We ran DFT-r2SCAN on Sc5Ru4Ga (P4/mmm) and found that its unit-cell volume is 167.9 Å³ and its number of formula units Z is 1.

When intermetallic Ni3CuAl6 (#156) is calculated with DFT-r2SCAN, the unit-cell volume (10 atoms) is 137.3 Å³ and the volume per atom is 13.73 Å³.

When LaTi3SnSb3 (lanthanum titanium tin antimonide) (#42) is calculated with DFT-r2SCAN, the unit-cell volume (Z = 8) is 1480 Å³.

When intermetallic AuPd (#59) is calculated with DFT-r2SCAN, the unit-cell volume (4 atoms) is 64.98 Å³.

When Mg2GeSi2O8 (#12) is calculated with DFT-r2SCAN, the unit-cell volume (Z = 2) is 271.0 Å³.

When Cs2AgF5 (P4/mmm) is calculated with DFT-r2SCAN, the unit-cell volume (8 atoms) is 179.4 Å³.

We ran DFT-PBEsol on SrZn5Bi4 (P-3m1) and found that its unit-cell volume is 260.6 Å³, its number of formula units Z is 1 and its volume per atom is 26.06 Å³.

When TaNb2P3 (tantalum niobium phosphide) (#9) is calculated with DFT-PBEsol, the unit-cell volume (Z = 4) is 372.6 Å³.

We ran PET-OMat-S (machine-learned potential) on Hf2Si3C5 (#160) and found that its unit-cell volume (hexagonal axes, Z = 3) is 382.7 Å³.

We ran DFT-r2SCAN on Ru3IrO8 (ruthenium iridium oxide) (#12) and found that its unit-cell volume is 252.2 Å³, its number of formula units Z is 2 and its volume per atom is 10.51 Å³.

We ran DFT-r2SCAN on LiFeAlH6 (lithium iron aluminum hydride) (#216) and found that its unit-cell volume (36 atoms) is 218.5 Å³.

When intermetallic ZrTi3Zn (#63) is calculated with DFT-r2SCAN, the unit-cell volume (Z = 4) is 357.6 Å³ and the volume per atom is 17.88 Å³.

We ran DFT-PBE on CSi3 (#42) and found that its unit-cell volume (16 atoms) is 251.5 Å³.

We ran vdW-DF2 on tetragonal Mn2Sb (P4/nmm) (remark: not the ground state; doubtful) and found that its unit-cell volume is 118.7 Å³ and its number of atoms in the cell is 6.

When europium orthoniobate (#141) is calculated with DFT-r2SCAN, the unit-cell volume is 364.6 Å³ and the number of formula units Z is 4.

We ran DFT-r2SCAN on Ni2CuSi2 (nickel copper silicide) (#11) and found that its unit-cell volume (10 atoms) is 116.0 Å³.

We ran DFT-HSE06 on Cd4HgSe5 (cadmium mercury selenide) (#119) and found that its unit-cell volume is 581.9 Å³ and its number of formula units Z is 2.

When tungsten monocarbide (#194) is calculated with PET-MAD-S 1.6 (machine-learned potential), the unit-cell volume (Z = 2) is 42.10 Å³ and the volume per atom is 10.52 Å³.

When FeTiTe (iron titanium telluride) (#216) is calculated with DFT-PBEsol, the unit-cell volume (12 atoms) is 195.7 Å³.

We ran DFT-PBEsol on stannous selenide (#187) and found that its unit-cell volume is 51.97 Å³ and its number of formula units Z is 1.

When monoclinic zirconium(IV) oxide (#14) is calculated with PET-OMat-S (machine-learned potential), the unit-cell volume is 144.5 Å³, the number of atoms in the cell is 12 and the volume per atom is 12.04 Å³.

We ran r2SCAN+U on LaFeTeO6 (P312) and found that its unit-cell volume (9 atoms) is 122.5 Å³ and its volume per atom is 13.61 Å³.

We ran r2SCAN+rVV10 on Rb3Al11O18 (Cm) and found that its unit-cell volume (Z = 2) is 755.2 Å³.

When Ta2NbCN2 (#44) is calculated with N12, the unit-cell volume (24 atoms) is 271.6 Å³.

We ran DFT-r2SCAN on CsNbO(P2O7) (#14) and found that its unit-cell volume (48 atoms) is 812.2 Å³.

We ran DFT-r2SCAN on intermetallic Fe9Sn (#65) and found that its unit-cell volume (Z = 2) is 251.2 Å³ and its volume per atom is 12.56 Å³.

We ran DFT-PBEsol on Al3NAs2 (I-4m2) and found that its unit-cell volume is 212.3 Å³, its number of atoms in the cell is 12 and its volume per atom is 17.70 Å³.

We ran DFT-r2SCAN on intermetallic LaHg2Cd (#225) and found that its unit-cell volume (Z = 4) is 403.8 Å³ and its volume per atom is 25.24 Å³.

When GeBr (P-3m1) is calculated with r2SCAN+rVV10, the unit-cell volume (4 atoms) is 119.2 Å³ and the volume per atom is 29.80 Å³.

When In3AlAs2PSb (#38) is calculated with DFT-PBE, the unit-cell volume is 458.8 Å³ and the number of formula units Z is 2.

We ran DFT-HSE06 on Al4Sn (I4/m) and found that its unit-cell volume is 185.8 Å³, its number of atoms in the cell is 10 and its volume per atom is 18.58 Å³.

We ran DFT-HSE06 on intermetallic BaNiPb3 (#107) and found that its unit-cell volume (Z = 2) is 279.7 Å³ and its volume per atom is 27.97 Å³.